DFT results

DFT (r2SCAN) predicts that Fe$_{3}$W$_{2}$P in P6$_{3}$/mmc, no. 194 (remark: doubtful) has a volume of 12.5 Å³ per atom.

DFT (r2SCAN) predicts that CuFeSb in R3m, no. 160 has an E$_{f}$ of 0.10 eV atom⁻¹.

r²SCAN+U gives Na$_{3}$CoC$_{2}$O$_{6}$Cl in Fd-3, no. 203 a hull distance of 0.0 meV per atom and a density ρ of 2.75 g/cm³.

DFT (r2SCAN) predicts that Cu$_{7}$P in Fm-3m, no. 225 has a cell parameter a of 7.185 Å.

hybrid DFT (HSE06) predicts that the fluorine–titanium complex (F$_\text{i}$–Ti$_\text{Zr}$) in monoclinic ZrO$_{2}$ in P2$_{1}$/c, no. 14 (remark: Ti_Zr–F_i can rearrange into a lower defect; shallow levels aren't counted) has a lowest stable charge state q$_{min}$ of -2 e.

r²SCAN+rVV10 with HSE06 band edges predicts that cobalt at the magnesium position (Co$_\text{Mg}$) in ordered Mg$_{0.4}$Cd$_{0.6}$Se in I-4m2, no. 119 (in the growth that favours it most) has a ΔE$_{f}$(q = +3) with the Fermi energy at the VBM of 0.98 eV, a ΔE$_{f}$(q = +2) with the Fermi energy at the VBM of 0.28 eV, a ΔE$_{f}$(q = +1) with the Fermi energy at the VBM of 0.05 eV, a ΔE$_{f}$(q = 0) with the Fermi energy at the VBM of 0.18 eV and a ΔE$_{f}$(q = -1) with the Fermi energy at the VBM of 2.68 eV.

r²SCAN with HSE06 band edges gives silicon at the antimony position (Si$_\text{Sb}$) in NbBaSbO$_{6}$ in P-31c, no. 163 (in the growth that favours it most) (remark: further charges may be stable) a formation energy for E$_{F}$ in the middle of the band gap of 1.88 eV.

hybrid DFT (HSE06) predicts that magnesium at the zinc position (Mg$_\text{Zn}$) in O$_{60}$Zn$_{20}$Sn$_{20}$ glass (remark: this method missed its lab check; a learned potential made the glass; only 3 of 6 sites gave a value) has a spread (1σ) across sites of the vertical defect level above E$_{v}$ for charge +1 to 0 of 0.11 eV.

SevenNet-l3i5 (machine-learned potential) gives Cu$_{2}$MnSiS$_{4}$ in Pmn2$_{1}$, no. 31 a lowest ω$_{opt}$(Γ) (< 0 if imaginary) of 55.29 cm^-1.

r²SCAN+rVV10 gives Sc$_{3}$LiBr$_{8}$ in R-3m, no. 166 a magnetic polarization J of 0.073 T and a spin polarisation at the Fermi level of 100 %.

MACE-MPA-0+D3(BJ) (machine-learned potential) predicts that a neutral Mg interstitial in MgTlO6I in P312 (27-atom cell, from the pure elements) has a formation enthalpy of -4.19 eV.

DFT (r2SCAN) predicts that Cr$_{3}$Na$_{3}$SiS$_{8}$ in R-3m, no. 166 has an E$_{f}$ of -1.16 eV atom⁻¹.

r²SCAN+rVV10 predicts that ThZnAsN in R-3m has a magnetic moment per atom of 0.00 μ_B/atom.

DFT (r2SCAN) predicts that Cu$_{3}$AsS$_{4}$ in P-43m, no. 215 (-1% biaxial strain in the (111) plane) has a cell parameter a of 5.237 Å, a density ρ of 4.554 g/cm³, a mean distance to the closest neighbouring atom of 2.262 Å, a minimum first-shell coordination distance d$_{min}$ of S of 2.258 Å, a longest S bond length in the first coordination shell of 2.305 Å and a perpendicular strain ε$_{⊥}$ along the (111) normal of 0.756 %. As measured, unstrained Cu3AsS4 (enargite, Pmn21) has a density of 4.4 g/cm³ (specific gravity).

SCAN gives BeLiN in P6$_{3}$/mmc, no. 194 a theoretical bandgap of 3.94 eV.

DFT (r2SCAN) gives GaIr$_{2}$ in C2/m, no. 12 a shear modulus μ of 120 GPa, a Young's modulus of elasticity of 316 GPa, a Poisson's ratio (μ) of 0.31, a density ρ of 17.7 g/cm³, an incompressibility K of 279 GPa and a universal anisotropy index (5G_V/G$_{R}$ + K$_{V}$/K$_{R}$ − 6) of 0.29.

DFT (r2SCAN) gives RuZr$_{3}$N in Cmcm, no. 63 a DOS at the Fermi level of 0.82 per eV per atom.

DFT (PBEsol) predicts that Ni3Ti-type Pt$_{3}$Ti(0001) surface (6.7 Å film) has a density of states within about 0.2 eV of the Fermi energy of 0.690 states/eV per atom.

optB86b-vdW gives GeSiSe$_{3}$ in P2$_{1}$/c, no. 14 a density ρ of 4.42 g/cm³ and a formation energy with respect to competing phases of 25 meV per atom.

DFT (r2SCAN) predicts that PdCu5Zn4 in C2/m has a principal EFG component V$_{zz}$ at the Pd site of -3.40 ×10²¹ V/m², an electric field gradient asymmetry η at the palladium nucleus of 0.07, a Pd NQCC (absolute value) of 54.3 MHz and a frequency of the uppermost Pd NQR line of 16.3 MHz.

DFT (r2SCAN) predicts that RhCa$_{4}$O$_{6}$ in R-3c, no. 167 (at 300 K) has a cubic force at classical thermal amplitudes (% of harmonic) of 14, a 4ph percentage of the scattering rate of heat-carrying modes of 9 and a 100 × κ$_{C}$/(κ$_{P}$ + κ$_{C}$) of 12.

DFT (r2SCAN) gives Ga$_{2}$Au$_{2}$SSe$_{3}$ in C2, no. 5 an orientationally averaged refractive index in the long-wavelength limit of 2.811.

DFT (r2SCAN) predicts that FeMnB$_{3}$ in Cmcm, no. 63 has a Mn 3d PDOS at E$_{F}$ (states/eV/Mn atom) of 0.41, a Fe 3d PDOS at E$_{F}$ (states/eV/Fe atom) of 0.58 and a B 2p PDOS at E$_{F}$ (states/eV/B atom) of 0.076.

DFT (r2SCAN) gives MgGeSe$_{3}$ in Pnma, no. 62 a volume of 21.8 Å³ per atom.

dielectric-dependent PBE0 gives a-Al$_{0.7}$Be$_{0.3}$O$_{1.35}$ deposited on 4H-SiC (remark: a learned potential made the glass) a theoretical insulator bandgap E$_{g}$ of 7.468 eV.

r²SCAN shifted to the HSE06 gap gives LiHP$_{2}$O$_{6}$ in C2/c, no. 15 a n$_{∞}$ of 1.53, a high-frequency dielectric constant of 2.33, a RI at 589 nm of 1.54, a Δn (long-wavelength limit) of 0.056, a Δn at 589 nm of 0.058 and an Abbe number V$_{d}$ of 84.

DFT (r2SCAN) predicts that GaSc$_{5}$N$_{6}$ in Cm, no. 8 has a max. Γ phonon freq. (computed cell) of 619.7 cm^-1 and a mixing energy relative to GaN and ScN in the F-43m structure of 38.50 meV per atom.

r²SCAN with HSE06 band edges predicts that nitrogen at the oxygen position (N$_\text{O}$) in Ti$_{3}$WP$_{6}$O$_{24}$ in R3, no. 146 (site 9b at 0.18 0.72 0.83, in the growth that favours it most) has a formation energy for E$_{F}$ in the middle of the band gap of 3.92 eV.

r²SCAN+rVV10 shifted to the HSE06 gap gives C$_{15}$H$_{17}$ClCuN$_{2}$O$_{2}$ in P-1, no. 2 a n$_{∞}$ of 1.80, a high-frequency dielectric constant of 3.22, a RI at 589 nm of 1.85, a Δn (long-wavelength limit) of 0.396, a Δn at 589 nm of 0.450 and an Abbe number V$_{d}$ of 20.

DFT (LDA) predicts that selenium at the phosphorus position (Se$_\text{P}$) in Pd$_{2}$BaPSb in Fmmm, no. 69 (1 in 6) (remark: doubtful: it includes the strain energy of another functional's geometry) has a substitutional energy of -0.38 eV.

hybrid DFT (HSE06) gives Sc2TiN3 in Cmmm an E$_{f}$ of -1.98 eV atom⁻¹.

DFT (r2SCAN) gives Ga$_{4}$Rh$_{2}$LaSr in Amm2, no. 38 a n(La 5d) per atom summed over filled states of 2.1, a DOS-weighted average of E − E$_{F}$ over occupied La 5d states of -2.54 eV, a n(La 4f) per atom summed over filled states of 0.2, a DOS-weighted average of E − E$_{F}$ over occupied La 4f states of -1.62 eV, a n(Rh 4d) per atom summed over filled states of 8.4 and a DOS-weighted average of E − E$_{F}$ over occupied Rh 4d states of -2.56 eV.